DFT results

formula	space group	theory	result
Hf2 Mg3 Ru1	P4/mmm	r²SCAN	unit cell volume 121.7 Å³; number of formula units Z 1
Cu2MnSn	Fm-3m	r²SCAN	unit cell volume (16 atoms) 238.4 Å³; volume per atom 14.90 Å³